Calculated properties

Formula; Space group; Method; Bulk modulus B0 [GPa]; observed
In5 Ir1 Zr1; P4/mmm; r2SCAN; 98; -
Mg1 O4 Te1; Pnc2; r2SCAN; 148; -
Cu2 Zn1; Cmmm; r2SCAN; 143; -
Cl6 K3 Ti1; P2_1/c; r²SCAN+U+rVV10; 22; -
S3 Sb1 Tl3; R3m; r²SCAN+rVV10; 25; -
Au1 Pt1 Zr1; Cmcm; r2SCAN; 181; -
Cr4 V3; R3m; PBEsol; 245; -
SrAl2O4; Fd-3m; r2SCAN; 165; -
Si5 Te6; R-3m; r²SCAN+D4; 40; -
Co3 Cu1 O1; Pm-3m; PBEsol; 214; -
Ca1 La2 Zn1; P4mm; PET-MAD-S 1.6 (machine-learned potential); 25; -
Fe3 Ni2; I4/mmm; r2SCAN; 182; Fe0.60Ni0.40 (alloy, Fm-3m): bulk modulus = 129 GPa (paramagnetic-state modulus)
Ni3 Pt1 Y4; Pmm2; r2SCAN; 85; -
In1 O8 Rb1 W2; C2/c; r2SCAN; 80; -
In1 Pd4 Ta1; C2/m; r2SCAN; 146; -
NaLa(CN2)2; I422; r2SCAN; 85; -